Q: What does r2SCAN give for Al2 Ir1 Rh3 W2 (Amm2)?
A: The conventional cell volume (Z = 2) is 223.1 Å³.

Q: What does PET-OMat-S (machine-learned potential) give for lanthanum ferrite (P3m1)?
A: The conventional cell volume is 70.78 Å³, the number of atoms in the cell is 5 and the volume per atom is 14.16 Å³.